Simulation summary

Within PBEsol+DMFT, Pd2Ir3Ni2 (space group R3m) is found to have a Sommerfeld coefficient γ of 26.334 mJ/(mol K²).
VWSe3Te (space group P3m1) (cell parameters taken from TaWSe3Te) was studied in PBEsol+DMFT, where its Sommerfeld coefficient γ equals 20.976 mJ/(mol K²).